Calculated properties

[DFT-r2SCAN] K₂PtC₂ in P-3m1: CV,m at 50 K = 41.5 J/(mol K), CV,m at 100 K = 69.0 J/(mol K), CV,m at 200 K = 92.5 J/(mol K), CV,m at 298 K = 103.0 J/(mol K), CV,m at 600 K = 114.5 J/(mol K), CV,m at 1000 K = 119.5 J/(mol K)
[DFT-r2SCAN] Sc₆BCSn₂ in Fm-3m: mean linear expansion coefficient α at room temperature = 8.431 ppm/°C, macroscopic Grüneisen parameter at room temperature = 1.319, heat capacity Cp at room temperature = 220.2 J/(mol K), S_298.15 = 264.6 J/(mol K)
[r²SCAN+rVV10, harmonic, at constant volume] AgTa₂Te₄ in Pm: harmonic heat capacity CV at 298 K (r2SCAN) = 168.7 J/(mol K)
[DFT-r2SCAN] Sc₃ZnGa₂ in P4/mmm: hull distance = 32 meV atom⁻¹, cohesive energy = 3.78 eV atom⁻¹, total DOS at the Fermi energy = 0.49 per eV per atom, bare Sommerfeld coefficient = 6.90 mJ/(mol K²), volumetric mass density = 5.07 g/cm3
[PBEsol+DMFT] TaVSn2 in I4mm: Sommerfeld coefficient γ = 10.476 mJ/(mol K²)
[PET-OMAD-S (machine-learned potential)] Sc4InN5 in I4/m: lowest optical-branch frequency at the BZ center (negative for an imaginary mode) = 167.6 1/cm, mean linear expansion coefficient α at room temperature = 8.627 ppm/°C, CTE perpendicular to c at room temperature = 8.611 ppm/°C, c-axis coefficient of thermal expansion (CTE) at room temperature = 8.660 ppm/°C, macroscopic Grüneisen parameter at room temperature = 1.807, heat capacity Cp at room temperature = 196.8 J/(mol K)
[DFT-r2SCAN] Zr2PtAl2 in P4/mbm: hull distance = 47 meV atom⁻¹, cohesive energy = 5.71 eV atom⁻¹, total DOS at the Fermi energy = 0.32 per eV per atom, bare Sommerfeld coefficient = 3.80 mJ/(mol K²), volumetric mass density = 7.85 g/cm3, formation energy with SOC = -0.855 eV atom⁻¹
[DFT-r2SCAN] ScZr₂ in Cmcm: hull distance = 8 meV atom⁻¹, cohesive energy = 5.14 eV atom⁻¹, total DOS at the Fermi energy = 0.82 per eV per atom, bare Sommerfeld coefficient = 5.82 mJ/(mol K²), volumetric mass density = 5.31 g/cm3
[DFT-r2SCAN] Au₆Sn₂Bi in C2/c: hull distance = 62 meV atom⁻¹, cohesive energy = 3.26 eV atom⁻¹, total DOS at the Fermi energy = 0.34 per eV per atom, bare Sommerfeld coefficient = 7.20 mJ/(mol K²), volumetric mass density = 13.63 g/cm3, formation energy with SOC = 0.020 eV atom⁻¹
[PBEsol+DMFT] PdSe₂ in Pa-3, under biaxial strain of +0.75% in the (001) plane: Sommerfeld coefficient γ = 4.911 mJ/(mol K²)
[PBEsol+DMFT] Ti₂W₇ in P-3m1: Sommerfeld coefficient γ = 17.775 mJ/(mol K²)
[DFT-r2SCAN] Sr₂Au₃Sn₅ in Ibam: hull distance = 19 meV atom⁻¹, cohesive energy = 3.53 eV atom⁻¹, total DOS at the Fermi energy = 0.37 per eV per atom, bare Sommerfeld coefficient = 8.7 mJ/(mol K²), volumetric mass density = 8.59 g/cm3, formation energy with SOC = -0.526 eV atom⁻¹